DFT results

compound, symmetry, method, result
trigonal SbGa3P4, P3m1, HSE, volume of the conventional unit cell (8 atoms) 182.6 Å³
monoclinic WSi2O6, C2/c, r²SCAN+U, volume of the conventional unit cell 444.6 Å³; number of formula units Z 4
rhombohedral zinc nitride, R-3c, GGA-PBEsol, unit cell volume (hexagonal axes) 334.0 Å³; number of formula units Z 6
cubic UPdPt4, F-43m, mBEEF, unit cell volume 394.5 Å³; number of atoms in the cell 24
monoclinic AsS3F, Pc, r²SCAN+D3(BJ), cell volume (10 atoms) 233.0 Å³
rock-salt CsCl, Fm-3m, rev-vdW-DF2, conventional cell volume 333.3 Å³; number of formula units Z 4; volume per atom 41.66 Å³
trigonal NbMoCr2Al2C2, P3m1, SevenNet-l3i5 (machine-learned potential), conventional cell volume (8 atoms) 102.4 Å³
cubic Zn3In, Pm-3m, LDA, unit cell volume 63.66 Å³; number of atoms in the cell 4; volume per atom 15.91 Å³